Simulation summary

[DFT-HSE06] InNi4Ge3 (#229): Poisson's ratio (Voigt–Reuss–Hill average) = 0.440, polycrystalline longitudinal elastic wave velocity v_l = 4.342 km s⁻¹, polycrystalline transverse sound velocity = 1.426 km s⁻¹, Debye temperature derived from elastic moduli = 204.6 K
[DFT-PBEsol] AlAuTi (#216): Poisson's ratio (Voigt–Reuss–Hill average) = 0.305, polycrystalline longitudinal elastic wave velocity v_l = 5.033 km s⁻¹, polycrystalline transverse sound velocity = 2.663 km s⁻¹, Debye temperature derived from elastic moduli = 336.2 K
[DFT-PBEsol] Mo3In (Pm-3n): Poisson's ratio (Voigt–Reuss–Hill average) = 0.306, polycrystalline longitudinal elastic wave velocity v_l = 5.931 km s⁻¹, polycrystalline transverse sound velocity = 3.138 km s⁻¹, Debye temperature derived from elastic moduli = 412.8 K
[DFT-HSE06] AlCoRuZr (#216): Poisson's ratio (Voigt–Reuss–Hill average) = 0.239, polycrystalline longitudinal elastic wave velocity v_l = 6.762 km s⁻¹, polycrystalline transverse sound velocity = 3.961 km s⁻¹, Debye temperature derived from elastic moduli = 537.5 K